Calculated properties

[DFT (r2SCAN)] Ba3AcIr2O9 (P63/mmc), 193Ir Mössbauer spectrum: Ir isomer shift δ (vs. Ir metal) = -0.30 mm/s
[DFT (r2SCAN)] V6Rh5Ir (C2/m), 193Ir Mössbauer parameters: Ir isomer shift δ (vs. Ir metal) = 1.67 mm/s
[DFT (r2SCAN)] CuIrS2 (R-3m), 193Ir Mössbauer parameters: Ir isomer shift δ (vs. Ir metal) = -0.52 mm/s
[DFT (r2SCAN)] Ti2Mn2CoIrGe2 (P-4m2), 193Ir Mössbauer parameters: Ir isomer shift δ (vs. Ir metal) = 0.26 mm/s